Simulation summary

[r²SCAN+rVV10] monoclinic Bi3AsSe3 (#11), (001) surface, Se-terminated, with BiAs beneath, from the bulk band edges: conduction band minimum below the vacuum level = 4.3 eV